First-principles data

formula & space group & functional & resistivity rise at 300 K [% per K] & resistivity at 77 K [μΩ cm] & resistivity of 8nm wire along best of three axes at 300 K [μΩ cm] & current weighted mean free path at 300 K [nm] & Drude lifetime at 300 K [fs] & electronic thermal conductivity by Wiedemann Franz at 300 K [W/(m K)] \\
\hline
Ir-Zn-Al compound Ir$_{2}$ZnAl & P4/mmm & PBEsol + SOC & 0.36 & 0.75 & 16 & 28 & 29 & 170 \\
Mg-Ag-In compound MgAg$_{2}$In & Fm$\bar{3}$m & r2SCAN & 0.34 & 1.3 & 20 & 22 & 14 & 120 \\
ZrMoSi (zirconium molybdenum silicide) & Pnma & r2SCAN & 0.39 & 4.5 & 54 & 5.9 & 14 & 18 \\
MoB$_{3}$ (molybdenum triboride) & R$\bar{3}$m & r2SCAN & 0.54 & 0.91 & 55 & 18 & 28 & 38 \\